r²SCAN gives Ni4 Zn3 [R-3] an Im ε_inter at ħω = 0.5 eV of 77, an Im ε_inter at ħω = 0.75 eV of 59, an Im ε_inter at ħω = 1 eV of 37, an Im ε_inter at ħω = 1.25 eV of 33, an Im ε_inter at ħω = 1.5 eV of 24 and an Im ε_inter at ħω = 2 eV of 16. r²SCAN predicts that ordered Hf0.25Ti0.75N [Pm-3m] has a ⟨q_Bader⟩(Hf) of 2.18 e, a ⟨q_Bader⟩(Ti) of 1.79 e and a ⟨q_Bader⟩(N) of -1.89 e. r²SCAN predicts that Pd1 Si1 Y1 [Pmmn] has a Drude plasma frequency of 3.09 eV, a root-mean-square Fermi velocity of 4.80 ×10⁵ m/s, a λ × ρ_0 of 26.2 ×10⁻¹⁶ Ω m², a minimum plasma energy ħω_p of 2.54 eV, a largest principal value of ω_p of 3.88 eV and an electrical resistivity times electron mean free path (ρ·λ) for transport along the best axis of 17.0 ×10⁻¹⁶ Ω m². r2SCAN with HSE06 band edges gives a S vacancy (VS) in olivine-type Mg2SiS4 (site 8d at 0.17 0.52 0.25) (remark: further charges may be stable) a no. of unpaired electrons for defect charge +2 of 0.00, a no. of unpaired electrons for defect charge +1 of 1 and a no. of unpaired electrons for defect charge 0 of 0.00. HSE06+D3(BJ) predicts that Nb2 S10 Sn3 [C2/m] has a calculated E_g (direct) of 0.586 eV. r2SCAN shifted to the HSE06 gap + spin-orbit coupling predicts that H6 K2 O6 Po1 [R-3] has a static refractive index n(0) of 1.80, a high-frequency relative permittivity of 3.23, a refractive index at 589 nm of 1.86, a long-wavelength Δn of 0.007, a birefringence (λ = 589 nm) of 0.014 and a constringence of 14. r²SCAN predicts that beta-CdP2 (remark: signs depend on the cell's orientation) has a piezoelectric constant d14 of 0.2 pC/N. HSE06 + spin-orbit coupling gives the AlAs/HgZnS (Hg fraction 0.375) heterojunction grown on GaAs(110) (remark: this method failed a lab check: barrier for electrons) a conduction-band offset (Hg0.375Zn0.625S minus AlAs) of -0.825 eV. r2SCAN+rVV10 predicts that F-43m CdSe(110)/R-3m SrCN2(11-20) has an interfacial work of separation of 0.76 J/m^2, a minimum interfacial distance of 2.29 Å and an interfacial dipole of 1.90 eV. HSE predicts that Al vacancy in Sr3AlSb3 [Cmce] has a (1-/1+) defect level above the top of the valence band of 0.36 eV, a (1-/1+) defect level below the bottom of the conduction band of 0.67 eV, a (2-/1-) defect level above the top of the valence band of 0.38 eV, a (2-/1-) defect level below the bottom of the conduction band of 0.65 eV, a (3-/2-) defect level above the top of the valence band of 0.57 eV and a (3-/2-) defect level below the bottom of the conduction band of 0.45 eV. r²SCAN predicts that Ca6 N6 O1 W2 [R-3] (at 9 GPa) has an electron band mass of 1.33 m₀. r²SCAN predicts that triple perovskite NaBa3Os2O9 has a magnetic moment per atom of 0.20 μB/atom. r2SCAN + spin-orbit coupling predicts that Ba2 Mn1 Nb1 O6 [I4/mmm] has an orbital moment of Mn for c-axis magnetisation of -0.026 μB and a μ_orb of Mn (spins ∥ [1 −1 0]) of -0.004 μB. r2SCAN+U+rVV10 gives Li2Co(CO3)2·4H2O [C2/c] a V_zz at the Li nucleus of 0.084 ×10²¹ V/m², an electric field gradient asymmetry η at the lithium nucleus of 0.50, a magnitude of e²qQ/h at the Li site of 0.082 MHz, a highest ν_NQR(Li) of 0.042 MHz, a V_zz at the Co nucleus of -7.04 ×10²¹ V/m² and an electric field gradient asymmetry η at the cobalt nucleus of 0.52. r2SCAN+rVV10 gives Al2 Ba1 S6 Sn1 [C2/c] (at 600 K) a lattice thermal conductivity along the a axis of 0.99 W/(m K), a κ_L,b of 0.94 W/(m K) and a κ_ph ∥ c of 1.3 W/(m K). r2SCAN+rVV10 predicts that beta-KBiSe2 has a per-axis rms displacement of K atoms from equilibrium at 298 K of 0.134 Å, a per-axis rms displacement of Bi atoms from equilibrium at 298 K of 0.114 Å and a per-axis rms displacement of Se atoms from equilibrium at 298 K of 0.109 Å.